DFT results

- TaCo4Au (space group F-43m, #216): HSE06 calculated bandgap energy 0.00 eV